DFT results

[r2SCAN+rVV10] amorphous Ba12.8Ti2.6Te22.2O62.4 (remark: a learned potential made the glass): Cahill-Pohl minimum thermal conductivity at 300 K = 0.48 W/(m K), Cahill-Pohl minimum thermal conductivity at high temperature = 0.49 W/(m K), longitudinal speed of sound = 2.99 km/s, transverse speed of sound = 1.57 km/s
[r2SCAN+rVV10] amorphous Ta23.5Al7O69.4 (remark: a learned potential made the glass): Cahill-Pohl minimum thermal conductivity at 300 K = 0.77 W/(m K), Cahill-Pohl minimum thermal conductivity at high temperature = 0.83 W/(m K), longitudinal speed of sound = 4.05 km/s, transverse speed of sound = 2.26 km/s
[r2SCAN+rVV10] amorphous In68Sn32 oxide (remark: a learned potential made the glass): Cahill-Pohl minimum thermal conductivity at 300 K = 0.89 W/(m K), Cahill-Pohl minimum thermal conductivity at high temperature = 0.99 W/(m K), longitudinal speed of sound = 4.94 km/s, transverse speed of sound = 2.48 km/s
[r2SCAN+rVV10] amorphous Si69Ge31 oxide (remark: a learned potential made the glass): Cahill-Pohl minimum thermal conductivity at 300 K = 0.90 W/(m K), Cahill-Pohl minimum thermal conductivity at high temperature = 0.99 W/(m K), longitudinal speed of sound = 4.97 km/s, transverse speed of sound = 3.02 km/s
[r2SCAN+rVV10] amorphous germanium-arsenic-tellurium-selenium (36 at.% Ge, 20 at.% As, 19 at.% Te and 25 at.% Se) (remark: a learned potential made the glass; its conductivities tend to be high): Cahill-Pohl minimum thermal conductivity at 300 K = 0.32 W/(m K), Cahill-Pohl minimum thermal conductivity at high temperature = 0.33 W/(m K), longitudinal speed of sound = 2.64 km/s, transverse speed of sound = 1.47 km/s
[r2SCAN+rVV10] amorphous Ta60Zr32Ba8 oxide (remark: a learned potential made the glass): Cahill-Pohl minimum thermal conductivity at 300 K = 0.85 W/(m K), Cahill-Pohl minimum thermal conductivity at high temperature = 0.93 W/(m K), longitudinal speed of sound = 4.55 km/s, transverse speed of sound = 2.44 km/s
[r2SCAN+rVV10] amorphous tin-germanium-tellurium (5 at.% Sn, 36 at.% Ge and 59 at.% Te) (remark: a learned potential made the glass; its conductivities tend to be high): Cahill-Pohl minimum thermal conductivity at 300 K = 0.27 W/(m K), Cahill-Pohl minimum thermal conductivity at high temperature = 0.28 W/(m K), longitudinal speed of sound = 2.42 km/s, transverse speed of sound = 1.32 km/s
[r2SCAN+rVV10] amorphous Y6.6O63.6Al11.9Si17.9 (remark: a learned potential made the glass): Cahill-Pohl minimum thermal conductivity at 300 K = 1.1 W/(m K), Cahill-Pohl minimum thermal conductivity at high temperature = 1.3 W/(m K), longitudinal speed of sound = 6.17 km/s, transverse speed of sound = 3.50 km/s
[r2SCAN+rVV10] amorphous Hf14.1Zr13.4Al6.9O65.5 (remark: a learned potential made the glass): Cahill-Pohl minimum thermal conductivity at 300 K = 0.99 W/(m K), Cahill-Pohl minimum thermal conductivity at high temperature = 1.1 W/(m K), longitudinal speed of sound = 5.22 km/s, transverse speed of sound = 2.70 km/s
[r2SCAN+rVV10] amorphous Si68Al32 oxide (remark: a learned potential made the glass): Cahill-Pohl minimum thermal conductivity at 300 K = 1.1 W/(m K), Cahill-Pohl minimum thermal conductivity at high temperature = 1.3 W/(m K), longitudinal speed of sound = 6.10 km/s, transverse speed of sound = 3.64 km/s
[r2SCAN+rVV10] amorphous Sn24Si9.3O66.7 (remark: a learned potential made the glass): Cahill-Pohl minimum thermal conductivity at 300 K = 0.90 W/(m K), Cahill-Pohl minimum thermal conductivity at high temperature = 1.0 W/(m K), longitudinal speed of sound = 4.88 km/s, transverse speed of sound = 2.65 km/s
[r2SCAN+rVV10] amorphous germanium-antimony-tellurium-sulfur (33 at.% Ge, 26 at.% Sb, 30 at.% Te and 11 at.% S) (remark: a learned potential made the glass; its conductivities tend to be high): Cahill-Pohl minimum thermal conductivity at 300 K = 0.32 W/(m K), Cahill-Pohl minimum thermal conductivity at high temperature = 0.33 W/(m K), longitudinal speed of sound = 2.70 km/s, transverse speed of sound = 1.49 km/s
[r2SCAN+rVV10] amorphous germanium-silicon-arsenic-selenium (16 at.% Ge, 7 at.% Si, 9 at.% As and 68 at.% Se) (remark: a learned potential made the glass; its conductivities tend to be high): Cahill-Pohl minimum thermal conductivity at 300 K = 0.25 W/(m K), Cahill-Pohl minimum thermal conductivity at high temperature = 0.25 W/(m K), longitudinal speed of sound = 2.09 km/s, transverse speed of sound = 1.16 km/s
[r2SCAN+rVV10] amorphous Nb17.6Si12.8O69.6 (remark: a learned potential made the glass; the cells have voids): Cahill-Pohl minimum thermal conductivity at 300 K = 0.82 W/(m K), Cahill-Pohl minimum thermal conductivity at high temperature = 0.90 W/(m K), longitudinal speed of sound = 4.61 km/s, transverse speed of sound = 2.66 km/s
[r2SCAN+rVV10] amorphous Hf29Si5.7Zr3O36.1N26.2 (remark: a learned potential made the glass): Cahill-Pohl minimum thermal conductivity at 300 K = 0.92 W/(m K), Cahill-Pohl minimum thermal conductivity at high temperature = 1.0 W/(m K), longitudinal speed of sound = 4.84 km/s, transverse speed of sound = 2.58 km/s
[r2SCAN+rVV10] amorphous Si26.9Al11.5O42.5N19.1 (remark: a learned potential made the glass): Cahill-Pohl minimum thermal conductivity at 300 K = 1.4 W/(m K), Cahill-Pohl minimum thermal conductivity at high temperature = 1.8 W/(m K), longitudinal speed of sound = 7.99 km/s, transverse speed of sound = 4.56 km/s
[r2SCAN+rVV10] amorphous antimony-tellurium-selenium-sulfur (14 at.% Sb, 13 at.% Te, 64 at.% Se and 9 at.% S) (remark: a learned potential made the glass; its conductivities tend to be high): Cahill-Pohl minimum thermal conductivity at 300 K = 0.24 W/(m K), Cahill-Pohl minimum thermal conductivity at high temperature = 0.24 W/(m K), longitudinal speed of sound = 2.08 km/s, transverse speed of sound = 1.10 km/s
[r2SCAN+rVV10] an amorphous solid of 15.0% As, 10.0% Si, 75.0% Te by atoms (remark: a learned potential made the glass; its conductivities tend to be high): Cahill-Pohl minimum thermal conductivity at 300 K = 0.23 W/(m K), Cahill-Pohl minimum thermal conductivity at high temperature = 0.23 W/(m K), longitudinal speed of sound = 2.16 km/s, transverse speed of sound = 1.16 km/s
[r2SCAN+rVV10] a-HfO2-La2O3-Al2O3-Ta2O5 (18.7 mol% La2O3, 17.3 mol% Al2O3 and 7.9 mol% Ta2O5, balance HfO2) (remark: a learned potential made the glass): Cahill-Pohl minimum thermal conductivity at 300 K = 0.89 W/(m K), Cahill-Pohl minimum thermal conductivity at high temperature = 0.99 W/(m K), longitudinal speed of sound = 4.88 km/s, transverse speed of sound = 2.52 km/s
[r2SCAN+rVV10] amorphous As5Se67Te28 (remark: a learned potential made the glass; its conductivities tend to be high): Cahill-Pohl minimum thermal conductivity at 300 K = 0.23 W/(m K), Cahill-Pohl minimum thermal conductivity at high temperature = 0.23 W/(m K), longitudinal speed of sound = 2.06 km/s, transverse speed of sound = 1.08 km/s
[r2SCAN+rVV10] amorphous Zn23.9Ge10.3In8.5O57.3 (remark: a learned potential made the glass): Cahill-Pohl minimum thermal conductivity at 300 K = 0.89 W/(m K), Cahill-Pohl minimum thermal conductivity at high temperature = 0.99 W/(m K), longitudinal speed of sound = 4.81 km/s, transverse speed of sound = 2.43 km/s
[r2SCAN+rVV10] amorphous gallium-germanium-arsenic-tellurium (15 at.% Ga, 9 at.% Ge, 20 at.% As and 56 at.% Te) (remark: a learned potential made the glass; its conductivities tend to be high): Cahill-Pohl minimum thermal conductivity at 300 K = 0.27 W/(m K), Cahill-Pohl minimum thermal conductivity at high temperature = 0.27 W/(m K), longitudinal speed of sound = 2.37 km/s, transverse speed of sound = 1.31 km/s
[r2SCAN+rVV10] amorphous N36C35Si29 at 2.783 g/cm³ (remark: a learned potential made the glass): Cahill-Pohl minimum thermal conductivity at 300 K = 1.6 W/(m K), Cahill-Pohl minimum thermal conductivity at high temperature = 2.6 W/(m K), longitudinal speed of sound = 10.3 km/s, transverse speed of sound = 5.98 km/s
[r2SCAN+rVV10] amorphous Zn27W7.9Ge4.8O60.3 (remark: a learned potential made the glass): Cahill-Pohl minimum thermal conductivity at 300 K = 0.80 W/(m K), Cahill-Pohl minimum thermal conductivity at high temperature = 0.87 W/(m K), longitudinal speed of sound = 4.22 km/s, transverse speed of sound = 2.16 km/s